Calculated properties

[r²SCAN + SOC] MnNiRh4Ga2 [P4/mmm]: magnetic polarization J (spin only) = 0.75 T
[r²SCAN + SOC] CoZr3S6 [R-3]: magnetic polarization J (spin only) = 0.11 T
[r²SCAN + SOC] Zn2V3O8 [P63mc]: magnetic polarization J (spin only) = 0.26 T
[r²SCAN + SOC] CaZrNi10 [Pmmm]: magnetic polarization J (spin only) = 0.28 T
[r²SCAN + SOC] HfNi5 [Cmmm]: magnetic polarization J (spin only) = 0.19 T
[r²SCAN + SOC] FeNi5 [C2/m]: magnetic polarization J (spin only) = 1.17 T
[r²SCAN + SOC] CrMn2FeN [P4/mmm]: magnetic polarization J (spin only) = 1.25 T
[r²SCAN + SOC] VFe14Ge [Cmmm]: magnetic polarization J (spin only) = 2.07 T
[r²SCAN + SOC] TiMnSb [Pnma]: magnetic polarization J (spin only) = 0.43 T
[r²SCAN + SOC] CrRhAs2 [Pmn21]: magnetic polarization J (spin only) = 0.48 T
[r²SCAN + SOC] MgNi8 [I4/mmm]: magnetic polarization J (spin only) = 0.55 T
[r²SCAN + SOC] ZrTiCoPd [P4mm]: magnetic polarization J (spin only) = 0.15 T
[r²SCAN + SOC] ordered V3Sn0.5Ge0.5 [Pm-3]: magnetic polarization J (spin only) = 0.09 T
[r²SCAN + SOC] spinel AgInCr4S8: magnetic polarization J (spin only) = 0.52 T
[r²SCAN + SOC] NiPd2Pt2 [I4/mmm]: magnetic polarization J (spin only) = 0.37 T
[r²SCAN + SOC] CoPd4Pt3 [C2/m]: magnetic polarization J (spin only) = 0.45 T
[r²SCAN + SOC] PtVSe4 [Cm]: magnetic polarization J (spin only) = 0.09 T
[r²SCAN + SOC] B2 NiZn: magnetic polarization J (spin only) = 0.09 T
[r²SCAN + SOC] Ni3Cu [R-3m]: magnetic polarization J (spin only) = 0.40 T
[r²SCAN + SOC] Cr2Fe3Ge2 [R3m]: magnetic polarization J (spin only) = 0.98 T
[r²SCAN + SOC] Sc5Fe2Cu [I4/mcm]: magnetic polarization J (spin only) = 0.11 T
[r²SCAN + SOC] Ni5Cu4 [I4/mmm]: magnetic polarization J (spin only) = 0.27 T
[r²SCAN + SOC] Sc4Co3Ni [P4/mmm]: magnetic polarization J (spin only) = 0.13 T
[r²SCAN + SOC] Ti4CoNi3 [Pmma]: magnetic polarization J (spin only) = 0.14 T